When TiCsSe3 (P-1, triclinic) is calculated with r2SCAN+rVV10 shifted to the HSE06 gap, the refractive index n (λ → ∞) is 2.65, the high-frequency dielectric constant ε∞ is 7.04, the index of refraction at 589 nm is 3.62, the birefringence Δn at long wavelengths is 0.694, the Δn at 589 nm is 2.094 and the optical absorption edge at 1 μm⁻¹ (direct transitions only) is 1.78 eV.
When Cr2LiK3Cl9 (P-3m1, trigonal) is calculated with r2SCAN+U shifted to the HSE06 gap, the refractive index n (λ → ∞) is 2.60, the high-frequency dielectric constant ε∞ is 6.75, the index of refraction at 589 nm is 1.50, the birefringence Δn at long wavelengths is 1.449, the Δn at 589 nm is 1.145 and the optical absorption edge at 1 μm⁻¹ (direct transitions only) is 0.57 eV.
We ran r2SCAN+rVV10 shifted to the HSE06 gap on CuRb2ICl3 (Aea2, orthorhombic) and found that its refractive index n (λ → ∞) is 1.86, its high-frequency dielectric constant ε∞ is 3.46, its index of refraction at 589 nm is 2.02, its birefringence Δn at long wavelengths is 0.064, its Δn at 589 nm is 0.049 and its optical absorption edge at 1 μm⁻¹ (direct transitions only) is 2.47 eV.
When MgH2F14As2 (P-1, triclinic) is calculated with r2SCAN+rVV10 shifted to the HSE06 gap, the refractive index n (λ → ∞) is 1.40, the high-frequency dielectric constant ε∞ is 1.95, the index of refraction at 589 nm is 1.40, the birefringence Δn at long wavelengths is 0.025, the Δn at 589 nm is 0.025 and the Abbe number is 100.
When Ba3O2At2 (C2/m, monoclinic) is calculated with r2SCAN+rVV10 shifted to the HSE06 gap, the refractive index n (λ → ∞) is 2.00, the high-frequency dielectric constant ε∞ is 3.98, the index of refraction at 589 nm is 2.06, the birefringence Δn at long wavelengths is 0.091, the Δn at 589 nm is 0.106 and the Abbe number is 22.
We ran r2SCAN shifted to the HSE06 gap on BaHo2PdO5 (P4/mbm) and found that its refractive index n (λ → ∞) is 2.15, its high-frequency dielectric constant ε∞ is 4.60, its index of refraction at 589 nm is 2.20, its birefringence Δn at long wavelengths is 0.088, its Δn at 589 nm is 0.107 and its Abbe number is 29.
We ran r2SCAN shifted to the HSE06 gap on ScCuKF6 (C2, monoclinic) and found that its refractive index n (λ → ∞) is 1.40, its high-frequency dielectric constant ε∞ is 1.95, its index of refraction at 589 nm is 1.40, its birefringence Δn at long wavelengths is 0.041, its Δn at 589 nm is 0.043 and its Abbe number is 94.
We ran r2SCAN shifted to the HSE06 gap on PuTh2Sr3N6 (C2/m, monoclinic) and found that its refractive index n (λ → ∞) is 2.67, its high-frequency dielectric constant ε∞ is 7.11, its index of refraction at 589 nm is 2.82, its birefringence Δn at long wavelengths is 0.285, its Δn at 589 nm is 0.398 and its optical absorption edge at 1 μm⁻¹ (direct transitions only) is 1.44 eV.
We ran r2SCAN+rVV10 shifted to the HSE06 gap on In2Ag2GeSe6 (Cc, monoclinic) and found that its refractive index n (λ → ∞) is 2.70, its high-frequency dielectric constant ε∞ is 7.31, its index of refraction at 589 nm is 3.00, its birefringence Δn at long wavelengths is 0.061, its Δn at 589 nm is 0.125 and its optical absorption edge at 1 μm⁻¹ (direct transitions only) is 1.65 eV.
When NbTiEuNaO6F (Imma, orthorhombic) is calculated with r2SCAN shifted to the HSE06 gap, the refractive index n (λ → ∞) is 2.12, the high-frequency dielectric constant ε∞ is 4.50, the index of refraction at 589 nm is 2.24, the birefringence Δn at long wavelengths is 0.067, the Δn at 589 nm is 0.122 and the optical absorption edge at 1 μm⁻¹ (direct transitions only) is 2.51 eV.
When C10H12INO6S (P1, triclinic) is calculated with r2SCAN+rVV10 shifted to the HSE06 gap, the refractive index n (λ → ∞) is 1.78, the high-frequency dielectric constant ε∞ is 3.18, the index of refraction at 589 nm is 1.82, the birefringence Δn at long wavelengths is 0.144, the Δn at 589 nm is 0.156 and the Abbe number is 28.
When wurtzite beryllium monosulfide is calculated with r2SCAN shifted to the HSE06 gap, the refractive index n (λ → ∞) is 2.22, the high-frequency dielectric constant ε∞ is 4.93, the index of refraction at 589 nm is 2.27, the birefringence Δn at long wavelengths is 0.020, the Δn at 589 nm is 0.023 and the Abbe number is 33.
We ran r2SCAN+rVV10 shifted to the HSE06 gap on NpNaH2Cl8 (P-1, triclinic) and found that its refractive index n (λ → ∞) is 1.77, its high-frequency dielectric constant ε∞ is 3.15, its index of refraction at 589 nm is 1.83, its birefringence Δn at long wavelengths is 0.064, its Δn at 589 nm is 0.080 and its optical absorption edge at 1 μm⁻¹ (direct transitions only) is 3.50 eV.
When InAs3O9 (Cc, monoclinic) is calculated with r2SCAN shifted to the HSE06 gap, the refractive index n (λ → ∞) is 1.72, the high-frequency dielectric constant ε∞ is 2.96, the index of refraction at 589 nm is 1.75, the birefringence Δn at long wavelengths is 0.023, the Δn at 589 nm is 0.024 and the Abbe number is 41.
We ran r2SCAN+rVV10 shifted to the HSE06 gap on C18H26N4O12Zn (P-1, triclinic) and found that its refractive index n (λ → ∞) is 1.69, its high-frequency dielectric constant ε∞ is 2.85, its index of refraction at 589 nm is 1.72, its birefringence Δn at long wavelengths is 0.202, its Δn at 589 nm is 0.221 and its Abbe number is 34.
When MnLaO4 (I41/amd, tetragonal) is calculated with r2SCAN+U shifted to the HSE06 gap, the refractive index n (λ → ∞) is 2.06, the high-frequency dielectric constant ε∞ is 4.25, the index of refraction at 589 nm is 2.14, the birefringence Δn at long wavelengths is 0.178, the Δn at 589 nm is 0.213 and the Abbe number is 16.
When FeTi3Sb2P6O24 (R3, rhombohedral) is calculated with r2SCAN+U shifted to the HSE06 gap, the refractive index n (λ → ∞) is 1.82, the high-frequency dielectric constant ε∞ is 3.30, the index of refraction at 589 nm is 1.71, the birefringence Δn at long wavelengths is 0.044, the Δn at 589 nm is 0.154 and the optical absorption edge at 1 μm⁻¹ (direct transitions only) is 1.84 eV.
We ran r2SCAN+rVV10 shifted to the HSE06 gap on AuVO4 (Cc) and found that its refractive index n (λ → ∞) is 2.22, its high-frequency dielectric constant ε∞ is 4.92, its index of refraction at 589 nm is 2.34, its birefringence Δn at long wavelengths is 0.542, its Δn at 589 nm is 0.649 and its Abbe number is 12.
We ran r2SCAN+U shifted to the HSE06 gap on PtNiCaO4 (Imma, orthorhombic) and found that its refractive index n (λ → ∞) is 2.17, its high-frequency dielectric constant ε∞ is 4.70, its index of refraction at 589 nm is 2.24, its birefringence Δn at long wavelengths is 0.177, its Δn at 589 nm is 0.200 and its optical absorption edge at 1 μm⁻¹ (direct transitions only) is 3.21 eV.
We ran r2SCAN+U shifted to the HSE06 gap on Cr3VP6O24 (P1, triclinic) and found that its refractive index n (λ → ∞) is 2.61, its high-frequency dielectric constant ε∞ is 6.81, its index of refraction at 589 nm is 2.12, its birefringence Δn at long wavelengths is 0.278, its Δn at 589 nm is 0.376 and its optical absorption edge at 1 μm⁻¹ (direct transitions only) is 1.29 eV.
When RbTl2WF6 (C2/m) is calculated with r2SCAN+U shifted to the HSE06 gap, the refractive index n (λ → ∞) is 1.75, the high-frequency dielectric constant ε∞ is 3.06, the index of refraction at 589 nm is 1.80, the birefringence Δn at long wavelengths is 0.024, the Δn at 589 nm is 0.043 and the optical absorption edge at 1 μm⁻¹ (direct transitions only) is 2.88 eV.
When FrAg3O2 (P-3m1) is calculated with r2SCAN+rVV10 shifted to the HSE06 gap, the refractive index n (λ → ∞) is 2.12, the high-frequency dielectric constant ε∞ is 4.50, the index of refraction at 589 nm is 2.24, the birefringence Δn at long wavelengths is 0.209, the Δn at 589 nm is 0.282 and the optical absorption edge at 1 μm⁻¹ (direct transitions only) is 2.73 eV.
We ran r2SCAN shifted to the HSE06 gap on Sr2O2H2ICl (P3m1, trigonal) and found that its refractive index n (λ → ∞) is 1.75, its high-frequency dielectric constant ε∞ is 3.07, its index of refraction at 589 nm is 1.78, its birefringence Δn at long wavelengths is 0.020, its Δn at 589 nm is 0.019 and its Abbe number is 36.
We ran r2SCAN+rVV10 shifted to the HSE06 gap on AuBiTl2Br6 (P1, triclinic) and found that its refractive index n (λ → ∞) is 2.25, its high-frequency dielectric constant ε∞ is 5.05, its index of refraction at 589 nm is 2.37, its birefringence Δn at long wavelengths is 0.120, its Δn at 589 nm is 0.131 and its Abbe number is 13.
When MoMg3N4 (Pmn21, orthorhombic) is calculated with r2SCAN shifted to the HSE06 gap, the refractive index n (λ → ∞) is 2.28, the high-frequency dielectric constant ε∞ is 5.20, the index of refraction at 589 nm is 2.37, the birefringence Δn at long wavelengths is 0.028, the Δn at 589 nm is 0.032 and the Abbe number is 19.
We ran r2SCAN shifted to the HSE06 gap on CuBiS2 (Pm, monoclinic) and found that its refractive index n (λ → ∞) is 3.34, its high-frequency dielectric constant ε∞ is 11.1, its index of refraction at 589 nm is 4.30, its birefringence Δn at long wavelengths is 0.440, its Δn at 589 nm is 0.586 and its optical absorption edge at 1 μm⁻¹ (direct transitions only) is 1.46 eV.
We ran r2SCAN+rVV10 shifted to the HSE06 gap on C4H16N10O6S (P-1, triclinic) and found that its refractive index n (λ → ∞) is 1.63, its high-frequency dielectric constant ε∞ is 2.67, its index of refraction at 589 nm is 1.65, its birefringence Δn at long wavelengths is 0.229, its Δn at 589 nm is 0.246 and its Abbe number is 44.
We ran r2SCAN+rVV10 shifted to the HSE06 gap on Ga2Mg2SeS4 (P-3m1, trigonal) and found that its refractive index n (λ → ∞) is 2.37, its high-frequency dielectric constant ε∞ is 5.60, its index of refraction at 589 nm is 2.48, its birefringence Δn at long wavelengths is 0.099, its Δn at 589 nm is 0.156 and its optical absorption edge at 1 μm⁻¹ (direct transitions only) is 2.65 eV.
When BS (boron monosulfide) (P-3m1, trigonal) is calculated with r2SCAN+rVV10 shifted to the HSE06 gap, the refractive index n (λ → ∞) is 2.39, the high-frequency dielectric constant ε∞ is 5.72, the index of refraction at 589 nm is 2.46, the birefringence Δn at long wavelengths is 0.384, the Δn at 589 nm is 0.421 and the Abbe number is 27.
We ran r2SCAN+rVV10 shifted to the HSE06 gap on Mn3Si2Te6 (manganese silicon telluride) (P-31c, trigonal) and found that its refractive index n (λ → ∞) is 3.16, its high-frequency dielectric constant ε∞ is 9.97, its index of refraction at 589 nm is 3.91, its birefringence Δn at long wavelengths is 0.242, its Δn at 589 nm is 0.313 and its optical absorption edge at 1 μm⁻¹ (direct transitions only) is 2.01 eV.
When ulexite (NaCaB5O6(OH)6·5H2O) is calculated with r2SCAN+rVV10 shifted to the HSE06 gap, the refractive index n (λ → ∞) is 1.52, the high-frequency dielectric constant ε∞ is 2.30, the index of refraction at 589 nm is 1.53, the birefringence Δn at long wavelengths is 0.030, the Δn at 589 nm is 0.031 and the Abbe number is 90. In experiments on NaCaB5O6(OH)6·5H2O (P-1), the refractive index is 1.5 (ulexite, at 589 nm, mean index) and the size of the birefringence is 0.029 (ulexite, single crystal, at 589 nm).
We ran r2SCAN+U shifted to the HSE06 gap on ULiRbCl6 (P-31c, trigonal) and found that its refractive index n (λ → ∞) is 1.64, its high-frequency dielectric constant ε∞ is 2.68, its index of refraction at 589 nm is 1.66, its birefringence Δn at long wavelengths is 0.014, its Δn at 589 nm is 0.017 and its Abbe number is 35.